First-principles data

yttrium copper indium sulfide Y2CuInS4 (Cmcm) by r²SCAN+SOC (remark: The undoped crystal's own electrons and holes change the coefficient by 10 μV/K or more up to 10¹⁸ per cm³ at 900 K, and the second set's often at heavier doping and lower temperature too. Those values hang on the gap, and on giving electrons and holes the same relaxation time. r2SCAN usually makes a gap too narrow. HSE06 gives these bands a gap of 1.35 eV) => undoped electrical conductivity over relaxation time at 600 K 0.0014 ×10¹⁸ per Ω m s, undoped electrical conductivity over relaxation time at 900 K 0.038 ×10¹⁸ per Ω m s